DFT results

We ran HSE06 hybrid DFT on the (V_P–Zn_Ga) defect complex in zinc-blende GaP (remark: shallow levels aren't counted) and found that its highest stable charge state is 2 e and its q_min (most negative stable charge) is -2 e. When MnZn2P2 in #164 is calculated with r2SCAN+rVV10, the net spin moment is 0.00 Bohr magnetons per atom. When Fr2PtI6 in #225 is calculated with r2SCAN+rVV10, the volume per atom is 41.5 Å3/atom. When KSnFBr2 in P21/m is calculated with r2SCAN+D3(BJ), the computed direct band gap is 3.416 eV. We ran r2SCAN+rVV10 on the (001) surface plane of Ag2VO3(OH) in #4 and found that its surface IP is 6.72 eV. We ran r2SCAN meta-GGA on Ca2Ru12P7 in P-6 and found that its bare Drude plasma energy is 1.74 eV, its lowest of the three principal unscreened plasma energies is 1.15 eV, its lowest bulk plasmon energy is 21.61 eV, its total solar absorptance of an opaque surface is 45 %, its luminous transmittance of a 10 nm thick film is 21 % and its spectral extent of optical hyperbolicity is 0.00 eV. We ran M06-HF on AgAlSiS4 in #82 and found that its computed band gap is 8.99 eV. When diamond(110) with an AuCu3 overlayer is calculated with r2SCAN with HSE06 band edges (remark: this method failed its lab check), the φBn is 4.07 eV and the φBp is 1.23 eV. We ran HSE06 hybrid DFT on AlGeTe in #166 and found that its computed band gap is 1.26 eV. When C10H10N5O6V in #2 is calculated with r2SCAN+rVV10, the conduction-band density-of-states effective mass is 6.9 m_0, the effective density of states in the conduction band at room temperature is 4.5e+20 cm^-3, the splitting between the lowest and second-lowest conduction bands is 0.01 eV, the hole mass is 6.0 m_0, the hole DOS effective mass is 6.1 m_0 and the Nv at room temperature is 3.8e+20 cm^-3. We ran r2SCAN+rVV10 on MgIn9 in P4/mmm and found that its volume per atom is 25.1 Å3/atom. We ran r2SCAN meta-GGA on La2CoB10 in #55 and found that its shear modulus G is 162 GPa, its modulus of elasticity in tension is 378 GPa, its transverse contraction ratio is 0.17, its density is 5.46 g/cm³, its bulk modulus of elasticity is 189 GPa and its elastic anisotropy index Aᵁ is 0.21. When As2Se5 in #43 is calculated with r2SCAN+rVV10, the nearest-neighbour Se–Se distance is 2.35 angstrom and the nearest-neighbour As–Se distance is 2.39 angstrom. When Zn23Be8PdTe32 in #5 is calculated with HSEsol, the net spin moment is 0.00 Bohr magnetons per atom. When CaMnOSe in #62 is calculated with r2SCAN meta-GGA, the volume per atom is 19.5 Å3/atom. We ran r2SCAN+rVV10 with independent particles and HSE06's gap, at long wavelengths on Sn4W7S14Cl8 in #143 and found that its zero-frequency birefringence at the independent-particle level is 0.480 and its index of refraction n(λ → ∞) at the independent-particle level is 2.71.